Computed values

| crystal | symmetry | method | remark | result |
|---|---|---|---|---|
| Mn2FeGaN | P4/mmm | PBEsol+SOC | another spin order may be lower | net moment per formula unit 6.82 μB |
| Ba2Sn | Pnma | PBE | - | net magnetic moment 0.00 μB/formula unit |
| Bi2Sn2Se5 | P-3m1 | r2SCAN | - | net magnetic moment 0.00 μB per formula unit |
| Ru3Ir | P63/mmc | r2SCAN | - | total magnetization per formula unit 0.00 μ_B |
| ScHf2Ti5N8 | I4/mmm | r2SCAN | - | total magnetic moment 0.00 μB per formula unit |
| Pt3S2 | Immm | r2SCAN+rVV10 | - | total spin moment 0.00 μB/formula unit |
| Sr2MnRuO6 | I4/m | r2SCAN+U | - | magnetic moment 0.00 μB per formula unit |
| Sc7As3Se | P3m1 | r2SCAN | the magnetic order is undecided | magnetic moment 1.06 μB per formula unit |
| BaAl3 | Cmcm | r2SCAN | - | net moment 0.00 μB/formula unit |
| NaCa3Nb4N8 | R-3m | r2SCAN | - | magnetic moment 0.00 μB per formula unit |
| Lu6Zr21C26 | R-3m | r2SCAN | - | M_tot 0.84 μB per formula unit |
| Ba4Lu2Ti2O11 | Fmm2 | HSE06 | - | magnetic moment per formula unit 0.00 μB |